Simulation summary

We ran r2SCAN+rVV10 on Cs2KScBr6 (Fm-3m) and found that its position of the highest-frequency peak in the bromine NQR spectrum is 37.8 MHz.